Calculations on TaTiCo3Cu (R3m) with EAM (force field) yield a unit-cell volume (hexagonal axes) of 235.4 Å³ and a number of atoms in the cell of 18.
With GGA-PBE, we obtain for Sn4Co5Ho18 (Pm, monoclinic) a unit-cell volume (27 atoms) of 686.9 Å³ and a volume per atom of 25.44 Å³.
Calculations on Al3MgBa (I-4m2, tetragonal) with AM05 yield a unit-cell volume (10 atoms) of 244.5 Å³.
With PBE+D3(BJ), we obtain for Al4TeSe2S (P3m1, trigonal) a unit-cell volume (8 atoms) of 200.7 Å³.
With r2SCAN+rVV10, we obtain for CdZnAu2Mg4Ba2 (P4mm, tetragonal) a unit-cell volume (20 atoms) of 518.9 Å³.
With GGA-PBEsol, we obtain for Cs3K3TeS2Se3 (R3) a unit-cell volume (hexagonal axes, Z = 3) of 1385 Å³ and a volume per atom of 38.47 Å³.
Calculations on ReMoTaSe6 (Cm, monoclinic) with r2SCAN+D3(BJ) yield a unit-cell volume of 373.3 Å³, a number of atoms in the cell of 18 and a volume per atom of 20.74 Å³.
With r²SCAN, we obtain for Y2PtCu (Pmn21) a unit-cell volume of 174.6 Å³ and a number of formula units Z of 2.
Calculations on GeSb6S10 (R-3m) with r2SCAN+rVV10 yield a unit-cell volume (hexagonal axes) of 1211 Å³ and a number of formula units Z of 3.
Calculations on Pt2Na4S2TeSe (Cm, monoclinic) with PET-OMAD-S (machine-learned potential) yield a unit-cell volume of 447.1 Å³ and a number of formula units Z of 2.
With MS2, we obtain for Co2Sr2O5 (Ima2, orthorhombic) a unit-cell volume of 467.3 Å³ and a number of atoms in the cell of 36.
With r²SCAN, we obtain for Sc3Os3Ge2B (P-62m) a unit-cell volume (9 atoms) of 133.3 Å³ and a volume per atom of 14.81 Å³.